Calculated properties

N3SrW [No. 1], n-type conduction
functional: r2SCAN + spin-orbit coupling
remark: The undoped crystal's own electrons and holes change the coefficient by 10 μV/K or more up to 10¹⁸ per cm³ at 900 K, and the second set's often at heavier doping and lower temperature too. Those values hang on the gap, and on giving electrons and holes the same relaxation time. r2SCAN usually makes a gap too narrow. HSE06 gives these bands a gap of 1.92 eV
Seebeck coefficient at 600 K (doping 1e+18 per cm³): -678 μV/K
Seebeck coefficient at 600 K (doping 1e+19 per cm³): -479 μV/K
Seebeck coefficient at 600 K (doping 1e+20 per cm³): -283 μV/K
Seebeck coefficient at 600 K (doping 1e+21 per cm³): -100 μV/K

α-LiAlH4 [P21/c], holes
functional: r2SCAN + spin-orbit coupling
Seebeck coefficient at 600 K (doping 1e+18 per cm³): 660 μV/K
Seebeck coefficient at 600 K (doping 1e+19 per cm³): 462 μV/K
Seebeck coefficient at 600 K (doping 1e+20 per cm³): 267 μV/K
Seebeck coefficient at 600 K (doping 1e+21 per cm³): 94 μV/K

Cd2SSe [No. 156], n-type conduction
functional: HSE06 + spin-orbit coupling
Seebeck coefficient at 600 K (doping 1e+18 per cm³): -339 μV/K
Seebeck coefficient at 600 K (doping 1e+19 per cm³): -158 μV/K
Seebeck coefficient at 600 K (doping 1e+20 per cm³): -48 μV/K

GeHgSe [No. 12], holes
functional: HSE06 + spin-orbit coupling
Seebeck coefficient at 600 K (doping 1e+18 per cm³): -29 μV/K
Seebeck coefficient at 600 K (doping 1e+19 per cm³): -29 μV/K
Seebeck coefficient at 600 K (doping 1e+20 per cm³): -25 μV/K
Seebeck coefficient at 600 K (doping 1e+21 per cm³): 14 μV/K

BaN3W [No. 12], n-type conduction
functional: HSE06 + spin-orbit coupling
Seebeck coefficient at 600 K (doping 1e+18 per cm³): -753 μV/K
Seebeck coefficient at 600 K (doping 1e+19 per cm³): -554 μV/K
Seebeck coefficient at 600 K (doping 1e+20 per cm³): -356 μV/K
Seebeck coefficient at 600 K (doping 1e+21 per cm³): -159 μV/K

LiSbO3 [Pnna], holes
functional: HSE06 + spin-orbit coupling
Seebeck coefficient at 600 K (doping 1e+18 per cm³): 728 μV/K
Seebeck coefficient at 600 K (doping 1e+19 per cm³): 530 μV/K
Seebeck coefficient at 600 K (doping 1e+20 per cm³): 333 μV/K
Seebeck coefficient at 600 K (doping 1e+21 per cm³): 149 μV/K

AgCSO3F3 [R-3], holes
functional: HSE06 + spin-orbit coupling
Seebeck coefficient at 600 K (doping 1e+18 per cm³): 737 μV/K
Seebeck coefficient at 600 K (doping 1e+19 per cm³): 539 μV/K
Seebeck coefficient at 600 K (doping 1e+20 per cm³): 341 μV/K
Seebeck coefficient at 600 K (doping 1e+21 per cm³): 142 μV/K

FO4PTi [No. 15], n-type conduction
functional: r2SCAN + spin-orbit coupling
Seebeck coefficient at 600 K (doping 1e+18 per cm³): -774 μV/K
Seebeck coefficient at 600 K (doping 1e+19 per cm³): -575 μV/K
Seebeck coefficient at 600 K (doping 1e+20 per cm³): -378 μV/K
Seebeck coefficient at 600 K (doping 1e+21 per cm³): -186 μV/K

Sr2ZnMoO6 [Fm-3m], holes
functional: HSE06 + spin-orbit coupling
Seebeck coefficient at 600 K (doping 1e+18 per cm³): 810 μV/K
Seebeck coefficient at 600 K (doping 1e+19 per cm³): 611 μV/K
Seebeck coefficient at 600 K (doping 1e+20 per cm³): 413 μV/K
Seebeck coefficient at 600 K (doping 1e+21 per cm³): 218 μV/K

AuCuIn2Se4 [No. 121], n-type conduction
functional: HSE06 + spin-orbit coupling
Seebeck coefficient at 600 K (doping 1e+18 per cm³): -150 μV/K
Seebeck coefficient at 600 K (doping 1e+19 per cm³): -87 μV/K

HgMg2S4Zn [No. 121], holes
functional: r2SCAN + spin-orbit coupling
Seebeck coefficient at 600 K (doping 1e+18 per cm³): 731 μV/K
Seebeck coefficient at 600 K (doping 1e+19 per cm³): 533 μV/K
Seebeck coefficient at 600 K (doping 1e+20 per cm³): 337 μV/K
Seebeck coefficient at 600 K (doping 1e+21 per cm³): 159 μV/K

Ba2YScS5 [Cmc21], holes
functional: r2SCAN + spin-orbit coupling
Seebeck coefficient at 600 K (doping 1e+18 per cm³): 593 μV/K
Seebeck coefficient at 600 K (doping 1e+19 per cm³): 396 μV/K
Seebeck coefficient at 600 K (doping 1e+20 per cm³): 210 μV/K
Seebeck coefficient at 600 K (doping 1e+21 per cm³): 80 μV/K

cubic silver orthomolybdate, n-type conduction
functional: r2SCAN + spin-orbit coupling
Seebeck coefficient at 600 K (doping 1e+18 per cm³): -607 μV/K
Seebeck coefficient at 600 K (doping 1e+19 per cm³): -411 μV/K
Seebeck coefficient at 600 K (doping 1e+20 per cm³): -230 μV/K
Seebeck coefficient at 600 K (doping 1e+21 per cm³): -122 μV/K

BiSb3S6 [P21/m], electrons
functional: HSE06 + spin-orbit coupling
Seebeck coefficient at 600 K (doping 1e+18 per cm³): -515 μV/K
Seebeck coefficient at 600 K (doping 1e+19 per cm³): -319 μV/K
Seebeck coefficient at 600 K (doping 1e+20 per cm³): -140 μV/K

Bi2SSe2 [No. 160], n-type conduction
functional: r2SCAN + spin-orbit coupling
remark: The undoped crystal's own electrons and holes change the coefficient by 10 μV/K or more up to 10¹⁹ per cm³ at 600 K and up to 10¹⁹ at 900 K, and the second set's often at heavier doping and lower temperature too. Those values hang on the gap, and on giving electrons and holes the same relaxation time. r2SCAN usually makes a gap too narrow. HSE06 gives these bands a gap of 0.38 eV
Seebeck coefficient at 600 K (doping 1e+18 per cm³): -150 μV/K
Seebeck coefficient at 600 K (doping 1e+19 per cm³): -202 μV/K
Seebeck coefficient at 600 K (doping 1e+20 per cm³): -90 μV/K

CaO6TeTi [No. 163], holes
functional: HSE06 + spin-orbit coupling
remark: The holes are so heavy that they may hop rather than move in bands, which the calculation assumes
Seebeck coefficient at 600 K (doping 1e+18 per cm³): 856 μV/K
Seebeck coefficient at 600 K (doping 1e+19 per cm³): 657 μV/K
Seebeck coefficient at 600 K (doping 1e+20 per cm³): 459 μV/K
Seebeck coefficient at 600 K (doping 1e+21 per cm³): 259 μV/K

Bi3InSe8Sn2 [No. 12], n-type conduction
functional: HSE06 + spin-orbit coupling
Seebeck coefficient at 600 K (doping 1e+18 per cm³): -103 μV/K
Seebeck coefficient at 600 K (doping 1e+19 per cm³): -120 μV/K
Seebeck coefficient at 600 K (doping 1e+20 per cm³): -53 μV/K

BiCaSe4Y [No. 10], holes
functional: HSE06 + spin-orbit coupling
Seebeck coefficient at 600 K (doping 1e+18 per cm³): 645 μV/K
Seebeck coefficient at 600 K (doping 1e+19 per cm³): 450 μV/K
Seebeck coefficient at 600 K (doping 1e+20 per cm³): 273 μV/K
Seebeck coefficient at 600 K (doping 1e+21 per cm³): 121 μV/K

divanadium pentoxide [No. 43], holes
functional: r2SCAN + spin-orbit coupling
remark: The holes are so heavy that they may hop rather than move in bands, which the calculation assumes
Seebeck coefficient at 600 K (doping 1e+18 per cm³): 839 μV/K
Seebeck coefficient at 600 K (doping 1e+19 per cm³): 641 μV/K
Seebeck coefficient at 600 K (doping 1e+20 per cm³): 442 μV/K
Seebeck coefficient at 600 K (doping 1e+21 per cm³): 243 μV/K

BaLa2O4 [Pnma], electrons
functional: r2SCAN + spin-orbit coupling
Seebeck coefficient at 600 K (doping 1e+18 per cm³): -574 μV/K
Seebeck coefficient at 600 K (doping 1e+19 per cm³): -377 μV/K
Seebeck coefficient at 600 K (doping 1e+20 per cm³): -188 μV/K
Seebeck coefficient at 600 K (doping 1e+21 per cm³): -45 μV/K

pentasodium triphosphate [No. 15], n-type conduction
functional: HSE06 + spin-orbit coupling
Seebeck coefficient at 600 K (doping 1e+18 per cm³): -497 μV/K
Seebeck coefficient at 600 K (doping 1e+19 per cm³): -301 μV/K
Seebeck coefficient at 600 K (doping 1e+20 per cm³): -126 μV/K

zinc orthogermanate [No. 148], holes
functional: r2SCAN + spin-orbit coupling
remark: The holes are so heavy that they may hop rather than move in bands, which the calculation assumes
Seebeck coefficient at 600 K (doping 1e+18 per cm³): 824 μV/K
Seebeck coefficient at 600 K (doping 1e+19 per cm³): 626 μV/K
Seebeck coefficient at 600 K (doping 1e+20 per cm³): 427 μV/K
Seebeck coefficient at 600 K (doping 1e+21 per cm³): 229 μV/K

AsSeTe [No. 12], n-type conduction
functional: r2SCAN + spin-orbit coupling
remark: The undoped crystal's own electrons and holes change the coefficient by 10 μV/K or more up to 10¹⁸ per cm³ at 300 K, up to 10¹⁹ at 600 K and up to 10²⁰ at 900 K, and the second set's often at heavier doping and lower temperature too. Those values, of which some even have their sign reversed, hang on the gap, and on giving electrons and holes the same relaxation time. r2SCAN usually makes a gap too narrow. HSE06 gives these bands a gap of 0.43 eV
Seebeck coefficient at 600 K (doping 1e+18 per cm³): 24 μV/K
Seebeck coefficient at 600 K (doping 1e+19 per cm³): -292 μV/K
Seebeck coefficient at 600 K (doping 1e+20 per cm³): -225 μV/K
Seebeck coefficient at 600 K (doping 1e+21 per cm³): -97 μV/K

AgO6TaW [No. 146], n-type conduction
functional: r2SCAN + spin-orbit coupling
Seebeck coefficient at 600 K (doping 1e+18 per cm³): -733 μV/K
Seebeck coefficient at 600 K (doping 1e+19 per cm³): -536 μV/K
Seebeck coefficient at 600 K (doping 1e+20 per cm³): -341 μV/K
Seebeck coefficient at 600 K (doping 1e+21 per cm³): -158 μV/K

hafnium titanate [No. 65], holes
functional: HSE06 + spin-orbit coupling
Seebeck coefficient at 600 K (doping 1e+18 per cm³): 665 μV/K
Seebeck coefficient at 600 K (doping 1e+19 per cm³): 467 μV/K
Seebeck coefficient at 600 K (doping 1e+20 per cm³): 272 μV/K
Seebeck coefficient at 600 K (doping 1e+21 per cm³): 105 μV/K

BiGaRh2S6 [No. 11], n-type conduction
functional: HSE06 + spin-orbit coupling
Seebeck coefficient at 600 K (doping 1e+18 per cm³): -692 μV/K
Seebeck coefficient at 600 K (doping 1e+19 per cm³): -493 μV/K
Seebeck coefficient at 600 K (doping 1e+20 per cm³): -296 μV/K
Seebeck coefficient at 600 K (doping 1e+21 per cm³): -112 μV/K

Cl6InNa3 [No. 163], holes
functional: r2SCAN + spin-orbit coupling
remark: The holes are so heavy that they may hop rather than move in bands, which the calculation assumes
Seebeck coefficient at 600 K (doping 1e+18 per cm³): 859 μV/K
Seebeck coefficient at 600 K (doping 1e+19 per cm³): 661 μV/K
Seebeck coefficient at 600 K (doping 1e+20 per cm³): 463 μV/K
Seebeck coefficient at 600 K (doping 1e+21 per cm³): 265 μV/K

Nb2Ru3Si2 [No. 160], holes
functional: r2SCAN + spin-orbit coupling
remark: The undoped crystal's own electrons and holes change the coefficient by 10 μV/K or more up to 10¹⁸ per cm³ at 300 K, up to 10²⁰ at 600 K and up to 10²⁰ at 900 K, and the second set's often at heavier doping and lower temperature too. Those values, of which some even have their sign reversed, hang on the gap, and on giving electrons and holes the same relaxation time. HSE06 gives these bands a gap of 0.65 eV
Seebeck coefficient at 600 K (doping 1e+18 per cm³): -92 μV/K
Seebeck coefficient at 600 K (doping 1e+19 per cm³): 63 μV/K
Seebeck coefficient at 600 K (doping 1e+20 per cm³): 277 μV/K
Seebeck coefficient at 600 K (doping 1e+21 per cm³): 154 μV/K

magnesium selenate [No. 63], holes
functional: HSE06 + spin-orbit coupling
Seebeck coefficient at 600 K (doping 1e+18 per cm³): 775 μV/K
Seebeck coefficient at 600 K (doping 1e+19 per cm³): 577 μV/K
Seebeck coefficient at 600 K (doping 1e+20 per cm³): 381 μV/K
Seebeck coefficient at 600 K (doping 1e+21 per cm³): 198 μV/K

red mercury diiodide, holes
functional: r2SCAN + spin-orbit coupling
Seebeck coefficient at 600 K (doping 1e+18 per cm³): 561 μV/K
Seebeck coefficient at 600 K (doping 1e+19 per cm³): 366 μV/K
Seebeck coefficient at 600 K (doping 1e+20 per cm³): 198 μV/K
Seebeck coefficient at 600 K (doping 1e+21 per cm³): 96 μV/K

Ca2(Se2O5)(SeO3) [P-1], holes
functional: HSE06 + spin-orbit coupling
remark: The holes are so heavy that they may hop rather than move in bands, which the calculation assumes
Seebeck coefficient at 600 K (doping 1e+18 per cm³): 778 μV/K
Seebeck coefficient at 600 K (doping 1e+19 per cm³): 580 μV/K
Seebeck coefficient at 600 K (doping 1e+20 per cm³): 382 μV/K
Seebeck coefficient at 600 K (doping 1e+21 per cm³): 184 μV/K

caesium uranyl chloride [No. 12], holes
functional: r2SCAN + spin-orbit coupling
remark: The holes are so heavy that they may hop rather than move in bands, which the calculation assumes
Seebeck coefficient at 600 K (doping 1e+18 per cm³): 804 μV/K
Seebeck coefficient at 600 K (doping 1e+19 per cm³): 606 μV/K
Seebeck coefficient at 600 K (doping 1e+20 per cm³): 407 μV/K
Seebeck coefficient at 600 K (doping 1e+21 per cm³): 206 μV/K